First-principles data

H in an interstitial position (H_{i}) in La2MoO6 (I41/acd, tetragonal) was studied in r2SCAN with HSE06 band edges, where its transition level above valence band (+1/0) equals 2.99 eV and its transition level below conduction band (+1/0) equals 1.01 eV.
Within DD-RSH-CAM, Br at the Se position (Br_{Se}) in CuP2Se (Pbca, orthorhombic) (remark: further charges may be stable) is found to have a transition level above valence band (0/-1) of 0.88 eV and a transition level below conduction band (0/-1) of 0.63 eV.